Calculated properties

* GaPtV [P2_1/m]: r2SCAN meta-GGA 3d-projected electron count per V site in the occupied bands 3.9, normalized first moment of the occupied V 3d projected density of states about EF -1.72 eV, 5d-projected electron count per Pt site in the occupied bands 8.9, normalized first moment of the occupied Pt 5d projected density of states about EF -3.85 eV, 4s-projected electron count per Ga site in the occupied bands 1.2, normalized first moment of the occupied Ga 4s projected density of states about EF -7.27 eV
* Pb3O(BO3)F [Pbcm]: r2SCAN+rVV10 average net Bader charge per Pb atom 1.38 e, average net Bader charge per B atom 2.40 e, average net Bader charge per O atom -1.42 e, average net Bader charge per F atom -0.83 e
* CaLaGaO4 [Pnma], holes: HSE06 + SOC (remark: The holes are so heavy that they may hop rather than move in bands, which the calculation assumes) Seebeck coefficient at 600 K and a carrier concentration of 1e+18 cm⁻³ 800 μV K⁻¹, Seebeck coefficient at 600 K and a carrier concentration of 1e+19 cm⁻³ 602 μV K⁻¹, Seebeck coefficient at 600 K and a carrier concentration of 1e+20 cm⁻³ 403 μV K⁻¹, Seebeck coefficient at 600 K and a carrier concentration of 1e+21 cm⁻³ 207 μV K⁻¹
* RuGe4P4 [P1]: r2SCAN meta-GGA nearest-neighbour bond length d(Ge–P) 2.30 Å, nearest-neighbour bond length d(Ru–P) 2.37 Å
* Pt2Ni3La [Cmmm]: r2SCAN meta-GGA absorptive part of the interband relative permittivity at 0.5 eV 57, absorptive part of the interband relative permittivity at 0.75 eV 46, absorptive part of the interband relative permittivity at 1 eV 42, absorptive part of the interband relative permittivity at 1.25 eV 37, absorptive part of the interband relative permittivity at 1.5 eV 33, absorptive part of the interband relative permittivity at 2 eV 25
* Ag2Pt5Pd [Immm], -0.8% [001] uniaxial strain: EAM (force field) strain energy per atom 0.362 meV per atom, uniaxial stress σ (positive in tension) -0.969 GPa
* SbP5O14 [Pnma], Cl on O's site, site 8d at 0.01 0.63 0.16, in the growth that favours it most: r2SCAN with HSE06 band edges formation energy in the +1 charge state with the Fermi level at the valence band maximum -1.82 eV, formation energy in the 0 charge state with the Fermi level at the valence band maximum 2.07 eV, formation energy in the -1 charge state with the Fermi level at the valence band maximum 4.69 eV
* orthorhombic NiGe: r2SCAN meta-GGA mass density 8.21 g/cc, signed distance to the hull of all other phases (positive above) -38 meV per atom, cohesive energy 4.52 eV atom⁻¹, DOS(EF) 0.29 per eV per atom
* BaNiS2O8 [C2/m]: r2SCAN+U hole effective mass along b 2.8 m_0, hole mass along the a-axis 4.5 m_0
* ZnO, complex formed by O-site F and Zn-site Ga: r2SCAN meta-GGA complex binding energy ((F(O)-Ga(Zn))^2+ from F(O)^+ + Ga(Zn)^+, positive if bound) -0.86 eV
* hexagonal Be(0001) deposited on tetragonal Ca4As2O(101): r2SCAN+rVV10 shortest distance across the interface 2.48 Å, interfacial dipole shift 3.29 eV
* I-42d CdSnP2(110) on F-43m CuI(110): HSE06 hybrid DFT (remark: not checked against measurements) valence band step from CuI to CdSnP2 -0.27 eV, conduction band step from CuI to CdSnP2 -1.61 eV
* amorphous Si0.74Li0.2Ca0.06O1.64: r2SCAN+rVV10 (remark: a learned potential made the glass; this method failed its lab check; its conductivities tend to be low) κAF(300 K) 0.927 W/(m·K), thermal diffusivity (300 K) 0.500 mm²/s
* SnY6As2Te3 [C2/m]: r2SCAN+rVV10 R at λ = 450 nm 31 %, R at λ = 550 nm 31 %, R at λ = 633 nm 32 %, R at λ = 650 nm 32 %
* V5MgO12 [P1]: r2SCAN+U calculated band gap Eg 0.6 eV
* TiMnF6 (1 1 0) surface [Fm-3m], 2 F termination above MnTiF2: r2SCAN+U energy of filled surface states above the top of the valence band 0.21 eV, onset of empty surface states below the bulk CB edge 0.23 eV, azimuthally averaged tensile surface stress 0.5 N/m
* PaLaBa2O6 [P2_1/c]: r2SCAN + SOC valence-band spin splitting Δv 0.00 meV, α (VB spin splitting) 0.00 eV Å, conduction-band spin splitting 0.00 meV, spin-splitting coefficient αCB 0.00 eV Å
* Y5Gd11O24 [C2], Gd-155 Moessbauer spectrometry: r2SCAN meta-GGA average isomer shift relative to the SmPd3 source 0.49 mm/s
* AlCr3Y2 [R-3m]: GGA-PBEsol N(E) within ~0.4 eV of EF 1.368 states/eV per atom
* Ir2Ti [C2/m]: r2SCAN meta-GGA magnetic moment 0.0 μ_B/atom
* Sn3Pd [Pmmn]: WC (remark: doubtful: the k-mesh, or the interpolation on it, may be too coarse) N(E) within ~0.2 eV of EF 0.475 states/eV per atom
* Ga4Pd7Y3 [C2/m]: r2SCAN meta-GGA width of the hyperbolic region 0.00 eV, average interband dielectric loss factor ε″ over the 800–2500 nm band 44
* ScNi4Pt [F-43m]: r2SCAN meta-GGA Sc 3d partial density of states at the Fermi level per eV per Sc atom 0.42, Ni 3d partial density of states at the Fermi level per eV per Ni atom 1.04, Pt 5d partial density of states at the Fermi level per eV per Pt atom 0.57
* TiZr2C3 [P-3m1]: r2SCAN meta-GGA B0 237 GPa